| crystal | symmetry | system | method | harmonic heat capacity at 298 K by r2SCAN+U [J/(mol K)] | observed |
|---|---|---|---|---|---|
| WO3 | Pnma | - | r2SCAN+U+rVV10, harmonic, at constant volume | 72.4 | WO3 (P21/c): heat capacity = 73.76 J/(mol K) (298 K) |
| KVO3 | Pbcm, #57 | element: V | r2SCAN+U, harmonic, at constant volume | 95.5 | - |
| BC9N2 | Cm, #8 | - | r2SCAN+U+rVV10, harmonic, at constant volume | 107 | - |
| layered LiCrO2 | R-3m, #166 | - | harmonic phonons (r2SCAN+U, with PBEsol+U's Born charges) | 72.8 | - |
| Mg4VO5 | R-3m | - | harmonic phonons (r2SCAN+U, with PBEsol+U's Born charges) | 185 | - |
| AlTiO2(BO3) | P21/c, #14 | - | r2SCAN+U, harmonic, at constant volume | 124.8 | - |
| Li4MoO5 | C2/c, #15 | - | r2SCAN+U, harmonic, at constant volume | 180 | - |
| Li4CrV3O8 | R-3m | - | r2SCAN+U, harmonic, at constant volume | 299 | - |